At the LDA level, MgCdTe$_{2}$ in R3m shows a unit cell volume (hexagonal axes) of 392.5 Å³, a number of formula units Z of 3 and a volume per atom of 32.71 Å³. According to optB88-vdW, NiPbH6 in R-3m has a unit-cell volume (hexagonal axes, 24 atoms) of 223.2 Å³.